PtIn$_6$Ge$_2$O$_9$ (space group Fm$\bar{3}$m) / r2SCAN / clamped-ion dielectric permittivity ε(∞) 6.35 / phonon contribution to the static permittivity 12.0 / refractive index n 2.52 / refractive index anisotropy (Δn) 0.000 / sub-bandgap reflectance 0.186 / electronic polarizability 39.4 Å³ per formula unit
Ba$_4$ZnTiTa$_2$O$_{12}$ (space group P4/mmm) / r2SCAN (remark: has imaginary modes) / clamped-ion dielectric permittivity ε(∞) 4.95 / refractive index n 2.22 / refractive index anisotropy (Δn) 0.003 / sub-bandgap reflectance 0.144 / electronic polarizability 36.5 Å³ per formula unit / frequency of the highest polar LO mode 699 cm⁻¹